Simulation summary

r²SCAN+rVV10 predicts that BaSrTh2N4 (P-6m2) has a low-frequency dielectric constant of 45.4.
r²SCAN gives orthorhombic strontium hafnate (Pnma, no. 62) a low-frequency dielectric constant of 29.5. Experimentally, SrHfO3 (Pnma) has a static permittivity of 28 (single crystal).